Calculated properties

| Crystal | Space group | Method | net spin moment [Bohr magnetons per atom] |
|---|---|---|---|
| HfTiNi | Cmcm | r2SCAN | 0.00 |
| Fe$_8$Mn$_3$Si$_5$ | No. 221 | r2SCAN | 0.00 |
| O$_4$PbSi | No. 141 | r2SCAN | 0.00 |
| Sc3InSe4 | Cmmm | r²SCAN+rVV10 | 0.00 |